| crystal | space group | functional | result |
|---|---|---|---|
| tetragonal F4 Pd1 Sr1 | I4/mcm | DFT-PBEsol | cell volume (Z = 4) 358.6 Å³ |
| monoclinic Br3 Cd1 P1 Zn2 | Pm | r2SCAN+rVV10 | conventional cell volume (Z = 1) 188.9 Å³; volume per atom 26.99 Å³ |
| Mg3Ni2Sn3 | Cmcm | DFT-r2SCAN | cell volume (Z = 4) 626.2 Å³; volume per atom 19.57 Å³ |
| orthorhombic Hg3 Te4 Zn1 | Amm2 | MACE-MPA-0 (machine-learned potential) | unit cell volume 562.6 Å³; number of formula units Z 2 |
| CsNa2Au3Bi2 | P-3m1 | r2SCAN+rVV10 | unit-cell volume (8 atoms) 246.5 Å³ |
| B1 MgO | - | DFT-r2SCAN | unit cell volume (Z = 4) 73.81 Å³; volume per atom 9.227 Å³ |
| orthorhombic As2 Ga2 In1 Sb1 | Imm2 | DFT (LDA) | cell volume (12 atoms) 308.7 Å³ |
| tetragonal Cu1 Ga2 Mn1 | P4/mmm | DFT-PBEsol | cell volume V 51.72 Å³; number of atoms in the cell 4 |
| orthorhombic O6 Sb1 Tl1 U1 | Imma | DFT-r2SCAN | unit cell volume (36 atoms) 624.6 Å³ |
| NaCu2 | Fd-3m | HISS | unit cell volume (24 atoms) 388.5 Å³; volume per atom 16.19 Å³ |
| orthorhombic As2 Ti1 | Pnnm | DFT-r2SCAN | unit cell volume 412.8 Å³; number of formula units Z 8 |
| rhombohedral Sn1 Zn6 | R-3m | DFT-PBEsol | conventional cell volume (hexagonal axes) 348.8 Å³; number of atoms in the cell 21 |